First-principles data

Q: What does PET-OMat-S (machine-learned potential) give for Cr3 N4 Ti1 in Pm-3m (remark: not the ground state)?
A: The unit cell volume (8 atoms) is 71.92 Å³.

Task: estimate the DFT-r2SCAN result for C3 Ta1 Zr2 in Pnma.
Answer: unit cell volume (24 atoms) 295.7 Å³

Task: estimate the DFT-r2SCAN result for In2 O7 V2 in Fd-3m.
Answer: unit cell volume (88 atoms) 952.2 Å³

Task: estimate the DFT (LDA) result for Ge2 Te5 V2 in P-3m1.
Answer: unit cell volume 220.8 Å³ and number of atoms in the cell 9

Q: What does DFT-r2SCAN give for fluorite ZrO2?
A: The unit cell volume is 132.0 Å³, the number of atoms in the cell is 12 and the volume per atom is 11.00 Å³.

Q: What does DFT-r2SCAN give for Ba2Sb2O5 in Pnma?
A: The unit cell volume is 754.2 Å³ and the number of atoms in the cell is 36.

Task: estimate the DFT-r2SCAN result for N4 P2 Th1 in C2.
Answer: unit cell volume 342.2 Å³ and number of formula units Z 4

Task: estimate the PET-MAD-S 1.6 (machine-learned potential) result for Bi4 Pd1 Rh1 in P4/mmm.
Answer: unit cell volume (Z = 1) 156.7 Å³

Task: estimate the r2SCAN+rVV10 result for Tl2TcOF5 in Fmm2.
Answer: unit cell volume 608.0 Å³ and number of formula units Z 4

Task: estimate the DFT-r2SCAN result for BeSnAs2 in Pna21.
Answer: unit cell volume 356.2 Å³, number of atoms in the cell 16 and volume per atom 22.26 Å³

Q: What does PET-MAD-S 1.6 (machine-learned potential) give for Pb2SnGeP4 in I-4?
A: The unit cell volume is 415.8 Å³ and the number of atoms in the cell is 16.

Task: estimate the DFT-HSE06 result for Al2 Se3 in Imm2.
Answer: unit cell volume (10 atoms) 254.0 Å³